Calculations on TbPO4 (space group Cmcm) with r2SCAN meta-GGA yield a cell volume of 292.6 Å³, a number of formula units Z of 4 and a volume per atom of 12.19 Å³. With r2SCAN meta-GGA, we obtain for Zn2SeO (space group P3m1, trigonal) a volume of the unit cell of 135.5 Å³, a number of atoms in the cell of 8 and a volume per atom of 16.94 Å³. With r²SCAN+U, we obtain for SrMgCo2O6 (space group C2/c, monoclinic) a unit cell volume of 508.0 Å³, a number of atoms in the cell of 40 and a volume per atom of 12.70 Å³. Calculations on AgScO2 (space group Pna21, orthorhombic) with r2SCAN meta-GGA yield a unit cell volume (Z = 4) of 245.6 Å³. With r²SCANh, we obtain for CaMg4Hg3Si8P16 (space group I-4) a unit cell volume of 1359 Å³ and a number of formula units Z of 2. Calculations on HfZrRuCo (space group F-43m, cubic) with HSE06 hybrid DFT yield a unit cell volume of 271.0 Å³ and a number of formula units Z of 4. Calculations on LiZn (space group R-3m, rhombohedral) with PET-OMat-S (machine-learned potential) yield a unit cell volume (hexagonal axes, 6 atoms) of 91.70 Å³. With r²SCAN+D3(BJ), we obtain for Ca3VN3 (space group Cmcm, orthorhombic) a unit cell volume of 436.2 Å³ and a number of atoms in the cell of 28. Calculations on Er2SbCl2 (space group P-3m1, trigonal) with r²SCAN+D4 yield a unit cell volume (5 atoms) of 135.9 Å³ and a volume per atom of 27.17 Å³. With PET-OMAD-S+D3(BJ) (machine-learned potential), we obtain for YWN3 (space group Pmc21, orthorhombic) (remark: doubtful: it relaxed to a cell whose proportions differ from the given one's by over 8%) a cell volume (10 atoms) of 120.9 Å³. With GFN1-xTB (tight binding), we obtain for Si2CN4 (space group Aea2, orthorhombic) a cell volume of 400.9 Å³ and a number of atoms in the cell of 28. With MACE-MPA-0 (machine-learned potential), we obtain for MnNi6 (space group R-3m) a conventional cell volume (hexagonal axes, 21 atoms) of 232.0 Å³.